Simulation summary

Zr2Bi2O7 (No. 227) was studied in r²SCAN, where its volume of the unit cell equals 1233 Å³, its number of formula units Z equals 8 and its volume per atom equals 14.01 Å³.
CoAuO2 (No. 194) was studied in r²SCAN, where its conventional cell volume (Z = 2) equals 87.58 Å³.
Sn2Ge3 (Imma) was studied in PBEsol, where its unit-cell volume equals 549.5 Å³ and its number of atoms in the cell equals 20.
Within r²SCAN, NiCa2 (No. 62) is found to have a unit cell volume (12 atoms) of 349.0 Å³.
Within PET-MAD-S 1.6+D3(BJ) (machine-learned potential), SbN2F5 (No. 71) is found to have a unit cell volume of 269.0 Å³, a number of atoms in the cell of 16 and a volume per atom of 16.81 Å³.
ScY3O6 (No. 206) was studied in HSE06, where its conventional cell volume equals 1126 Å³ and its number of formula units Z equals 8.
Within r2SCAN+D3(BJ), HfMg2O4 (No. 12) is found to have a unit cell volume (Z = 2) of 176.9 Å³ and a volume per atom of 12.64 Å³.
Within r²SCAN, GeSb3 (R-3m) is found to have a unit cell volume (hexagonal axes) of 694.5 Å³ and a number of atoms in the cell of 24.
Within r²SCAN, Sn3Ni2Fe (No. 65) is found to have a conventional cell volume of 210.1 Å³, a number of formula units Z of 2 and a volume per atom of 17.51 Å³.
ScGaBr6 (Fm-3m) was studied in MS2, where its unit cell volume (32 atoms) equals 1111 Å³ and its volume per atom equals 34.72 Å³.
Within SevenNet-l3i5 (machine-learned potential), PtGaAlIn6O8 (No. 216) is found to have a cell volume V (68 atoms) of 1041 Å³ and a volume per atom of 15.31 Å³.
HfPd2Ag (P4/mmm) was studied in HISS, where its cell volume (4 atoms) equals 67.41 Å³ and its volume per atom equals 16.85 Å³.
Within r2SCAN+rVV10, Sc3Y2Sb2 (No. 12) is found to have a unit cell volume of 364.0 Å³ and a number of formula units Z of 2.
Within r2SCAN+rVV10, K2SeO4 (Pnma) is found to have a unit cell volume of 458.9 Å³ and a number of formula units Z of 4.
Within PBEsol, Cd2Zn2STe2Se (Pm) is found to have a conventional cell volume (8 atoms) of 216.4 Å³ and a volume per atom of 27.05 Å³.
Within optB88-vdW, WS2 (P63/mmc) is found to have a unit cell volume of 110.8 Å³, a number of atoms in the cell of 6 and a volume per atom of 18.46 Å³.
Within r²SCAN, Zr2GeSiTe2 (No. 115) is found to have a unit cell volume (6 atoms) of 141.2 Å³.
MoWS3Se (No. 8) was studied in GFN1-xTB (tight binding) (remark: doubtful: it relaxed to a cell whose proportions differ from the given one's by over 8%), where its volume of the conventional unit cell equals 211.2 Å³ and its number of formula units Z equals 2.
Pt2BaGe2 (No. 139) was studied in r²SCAN, where its unit cell volume equals 225.5 Å³ and its number of formula units Z equals 2.
Within LDA, CdSnO2 (P4mm) is found to have a unit cell volume (Z = 1) of 64.38 Å³.
Within r2SCAN+D4, Cd8S4Se3Te (Pm) is found to have a unit cell volume (16 atoms) of 439.3 Å³ and a volume per atom of 27.46 Å³.
Within PET-OMAD-S (machine-learned potential), w-BN is found to have a volume of the unit cell (4 atoms) of 23.50 Å³ and a volume per atom of 5.875 Å³.
Within PBE+D3(BJ), Ca3PTaO7 (No. 107) is found to have a cell volume V of 318.1 Å³ and a number of formula units Z of 2.
Re3W3Nb2N12 (No. 189) was studied in PBEsol, where its volume of the unit cell (Z = 1) equals 218.4 Å³.
Ir8Ru8Sc6Si7 (No. 225) was studied in r²SCAN, where its unit-cell volume equals 1742 Å³, its number of atoms in the cell equals 116 and its volume per atom equals 15.02 Å³.
Within r²SCAN, GaInSTe2 (No. 9) is found to have a unit cell volume (Z = 4) of 638.7 Å³.
perfluoropentacene (C22F14) (P21/c) was studied in r2SCAN+D4, where its volume of the unit cell (72 atoms) equals 772.6 Å³.
AgPt5Si (No. 123) was studied in r2SCAN+SOC, where its unit cell volume (Z = 1) equals 109.2 Å³ and its volume per atom equals 15.60 Å³.
CsAlSe2O8 (No. 147) was studied in r²SCAN, where its unit-cell volume equals 191.6 Å³ and its number of atoms in the cell equals 12.
Within r2SCAN+rVV10, K16Si8PoSe7S16 (Cm) is found to have a unit cell volume of 2726 Å³ and a number of formula units Z of 2.
Within BEEF-vdW, CuZnSr2O4 (No. 38) is found to have a cell volume of 230.9 Å³ and a number of formula units Z of 2.
Rh2HgGa (P42/mmc) was studied in SevenNet-0 (machine-learned potential), where its volume of the conventional unit cell equals 256.8 Å³ and its number of atoms in the cell equals 16.